Simulation summary

We ran r2SCAN meta-GGA on Li₂Rh₃As [P-3m1] and found that its mass per unit volume is 8.83 g/cm3, its decomposition energy (negative if stable) is 7 meV atom⁻¹, its cohesive energy is 4.19 eV/atom and its density of states at the Fermi level is 0.36 per eV per atom.